According to PET-OMAD-S (machine-learned potential), tetragonal Na₂HCl (space group P4/mmm) has a volume of 19.4 Å³ per atom.
According to PET-OMAD-S (machine-learned potential), marcasite-type ruthenium diphosphide (remark: without LO-TO splitting) has an ω_max(Γ) of 508 cm^-1.
According to GGA-PBEsol, ScPO4 (space group I41/amd) (on the lattice of YPO4) has a calculated minimum direct band gap of 4.163 eV.
At the r²SCAN level, D022 tantalum trialuminide (biaxially strained by -3.6% in the (110) plane) (remark: doubtful) shows an electron-phonon coupling constant λ of 0.092 and an electronic mean free path at T = 300 K of 44.88 nm.
According to r2SCAN+rVV10, K3PtAs (space group Cmcm) has a magnetic moment of 0.00 μB/atom.
At the r2SCAN+rVV10 level, orthorhombic Si₂H₂S (space group Cmcm) shows a density ρ of 1.67 g/cm3, a signed distance to the hull of all other phases (positive above) of 87 meV atom⁻¹ and an atomization energy per atom of 3.63 eV atom⁻¹.
According to HSE06+D3, orthorhombic PtO₂ (platinic oxide) (space group Pbcn) has a magnetic moment of 0.00 μB/atom.
According to rev-vdW-DF2, Zr_La in orthorhombic LaTiNO₂ (space group I2₁2₁2₁) (site fraction 1/6) (remark: doubtful: it includes the strain energy of another functional's geometry) has a substitution energy of 1.71 eV.
At the HSE level, monoclinic barium bismuth oxide (space group C2/m) shows a calculated minimum direct energy gap of 1.78 eV.
At the scattering in proportion to the density of states in r2SCAN with spin-orbit coupling level, RbLiCd2Bi2 (space group P-3m1) (temperature: 600, doping: 20) shows a Seebeck coefficient at 600 K and an electron concentration of 10²⁰ cm⁻³ with a scattering rate proportional to the density of states of -42 uV/K and a thermoelectric power for 10²⁰ holes/cm³ at 600 K in the DOS scattering model of -31 uV/K.
According to r2SCAN+U, rhombohedral Pr₂CoGaO₆ (space group R3̄) (temperature: 300) has a κL along c at 300 K (r2SCAN+U, phonon BTE) of 3.76 W/m·K.
At the r²SCAN level, orthorhombic ZrSiH (space group Cmcm) shows a magnetic moment of 0.00 μB/atom.